trigonal Ga5AlAs4Sb2 (space group #156) by PET-OMat-S (machine-learned potential) -> unit cell volume 309.9 Å³, number of formula units Z 1
cubic barium stannate by LDA -> volume of the conventional unit cell (Z = 1) 68.90 Å³
K8Ni2Mo3O16 (space group C2) by r2SCAN -> volume of the conventional unit cell 1117 Å³, number of atoms in the cell 58
tetragonal KBr2F (space group #123) by r²SCAN+rVV10 -> unit-cell volume 106.0 Å³, number of formula units Z 1, volume per atom 26.51 Å³
tetragonal Cu5Hg2Al (space group #139) by PBEsol -> cell volume V 222.2 Å³, number of atoms in the cell 16
trigonal Ag2ScAlO4 (space group #164) by r2SCAN -> unit-cell volume 99.04 Å³, number of formula units Z 1
monoclinic CrSnO4F2 (space group #12) by r²SCAN+rVV10 -> unit cell volume 432.6 Å³, number of formula units Z 4
BaMgPd2Ag2 (space group P-3m1) by r2SCAN -> volume of the unit cell 137.6 Å³, number of formula units Z 1, volume per atom 22.93 Å³
tetragonal TaSiAs (space group #129) by PBEsol -> unit cell volume (6 atoms) 95.25 Å³
CoSe2 (space group P-3m1) by r²SCAN+rVV10 -> unit cell volume (Z = 1) 53.22 Å³
monoclinic Ag4Ni5 (space group #12) by PET-OMat-S (machine-learned potential) -> unit-cell volume 249.1 Å³, number of atoms in the cell 18
tetragonal SrFeH8 (space group #107) by r2SCAN -> volume of the unit cell 163.4 Å³, number of formula units Z 2
tetragonal Sc4Au4Cu3Ag (space group #107) by PET-MAD-S 1.6 (machine-learned potential) -> unit-cell volume 413.3 Å³, number of atoms in the cell 24
rhombohedral NaCuBr2 (space group #166) by PET-OMAD-S (machine-learned potential) -> unit cell volume (hexagonal axes) 259.7 Å³, number of formula units Z 3, volume per atom 21.64 Å³
monoclinic In2AlGaO6 (space group #8) by PBE -> volume of the conventional unit cell 243.9 Å³, number of formula units Z 2
triclinic MgCo2Si4O10F2 (space group #2) by r²SCAN+U+rVV10 -> unit cell volume 223.8 Å³, number of formula units Z 1
monoclinic TiMoAs4 (space group #8) by PBE -> volume of the unit cell 209.5 Å³, number of formula units Z 2
cubic ordered SnAs0.75P0.25 (space group #221) by PBEsol (remark: doubtful) -> unit cell volume 182.1 Å³, number of atoms in the cell 8, volume per atom 22.77 Å³
orthorhombic V5Ir (space group #65) by PBEsol -> unit cell volume (Z = 2) 157.0 Å³, volume per atom 13.08 Å³
tetragonal manganese (space group #139) by r2SCAN -> unit cell volume 29.84 Å³, number of atoms in the cell 2
orthorhombic Rb2Ce2Se5 (space group #64) by r²SCAN+rVV10 -> cell volume 1063 Å³, number of atoms in the cell 36
Zn3S2Se (space group P3m1) by PBEsol -> volume of the conventional unit cell 121.6 Å³, number of formula units Z 1, volume per atom 20.26 Å³
trigonal CuAl5TeS7 (space group #164) by r²SCAN+rVV10 -> volume of the conventional unit cell 580.2 Å³, number of atoms in the cell 28
hexagonal BaAg5 (space group #191) by r2SCAN -> unit cell volume (6 atoms) 136.3 Å³
orthorhombic SrCuO2 by MACE-MPA-0 (machine-learned potential) -> unit cell volume 235.7 Å³, number of formula units Z 4
hexagonal lithium aluminum oxide (space group #194) by r2SCAN -> unit cell volume 77.68 Å³, number of formula units Z 2, volume per atom 9.710 Å³
rhombohedral HgMg3TeSe3 (space group #160) by PBEsol -> volume of the conventional unit cell (hexagonal axes) 680.8 Å³, number of formula units Z 3
Zr6AgAu (space group Pm-3) by PBEsol -> cell volume 163.1 Å³, number of atoms in the cell 8, volume per atom 20.39 Å³
hexagonal Co5Al (space group #189) by PET-OMat-S (machine-learned potential) -> cell volume V 67.00 Å³, number of atoms in the cell 6
TiRu2Si (space group Fm-3m) by SevenNet-l3i5 (machine-learned potential) -> unit cell volume 216.6 Å³, number of atoms in the cell 16
rhombohedral Ba2LaRuO6 (space group #148) by MACE-MPA-0 (machine-learned potential) -> unit cell volume (hexagonal axes, 30 atoms) 483.6 Å³
Nb6Co2BiSb (space group Pm) by PBEsol -> cell volume V 177.4 Å³, number of formula units Z 1